Simulation summary

- Sr2CoReO6 (I4/m): MACE-MPA-0 (machine-learned potential) (remark: not the ground state) cell volume V (Z = 2) 258.9 Å³